Ca2NiB10 (Pbam)
functional: DFT-r2SCAN
incompressibility: 166 GPa

PbTi3O7 (P2_1/m)
functional: DFT-r2SCAN
Pugh's ratio B/G: 2.06
longitudinal sound velocity: 6.58 km/s
transverse speed of sound: 3.57 km/s
average elastic wave velocity v_m: 3.99 km/s
Debye temperature: 516 K
minimum phonon thermal conductivity: 1.4 W m⁻¹ K⁻¹

GdOF (P4/nmm)
functional: DFT-r2SCAN
electron occupation of the 2p subshell per fluorine atom: 5.6
F 2p-band center vs. VBM (occupied states): -4.04 eV

Ba3Hf2O7 (I4/mmm), O interstitial (O_i)
functional: DFT-HSE06
trap level E_t − E_v (-2/0): 2.60 eV
trap depth E_c − E_t (-2/0): 2.59 eV

Sr2Ni4BiSb3 (P-4m2)
functional: DFT-r2SCAN
V_zz(Sr): 1.44 ×10²¹ V/m²
electric field gradient asymmetry η at the strontium nucleus: 0.25
Sr quadrupolar coupling magnitude: 10.6 MHz
max. NQR freq. (Sr): 1.76 MHz
V_zz(Bi): -55.3 ×10²¹ V/m²
electric field gradient asymmetry η at the bismuth nucleus: 0.00

Na2Co(HPO3)2 (P2_12_12_1)
functional: r2SCAN+U
rms displacement u_rms of Na along [100] at T = 298 K: 0.147 Å
square root of the b-axis mean-square displacement of Na at 298 K: 0.145 Å
root-mean-square displacement of sodium along the c axis at 298 K: 0.120 Å
rms displacement u_rms of Co along [100] at T = 298 K: 0.085 Å
square root of the b-axis mean-square displacement of Co at 298 K: 0.088 Å
root-mean-square displacement of cobalt along the c axis at 298 K: 0.088 Å

AgGaPtO4 (Imma), Cd substitutional on Ag (Cd_Ag), 1 out of 4
functional: DFT-r2SCAN
net magnetic moment of the simulation cell (spin only): 0.958 μB
maximum local spin moment: 0.204 μB

R-3m GeSb2Te4(0001) on Fdd2 Ag2O3(110)
functional: r2SCAN+rVV10
work of separation: 1.97 J/m2
shortest distance across the interface: 1.85 Å
interface dipole potential step ΔV: -1.95 eV

RbK2HoV2O8 (P-3m1)
functional: r2SCAN shifted to the HSE06 gap
n_⊥c (λ = 589 nm): 1.84
RI at 589 nm (along c): 1.91

In2Ga2N3As (Pmm2), (010) in-plane biaxial strain of +2.4%
functional: DFT-PBEsol
softest optical mode frequency at q = 0 (negative if unstable): 59.65 cm-1

TiMnRhAl (I-4m2)
functional: DFT-r2SCAN
incompressibility: 146 GPa

c-Si, Mn at an interstitial site (Mn_i)
functional: DFT-HSE06
total magnetization for charge state q = +2: 5 μB
total magnetization for charge state q = +1: 4 μB
total magnetization for charge state q = 0: 3 μB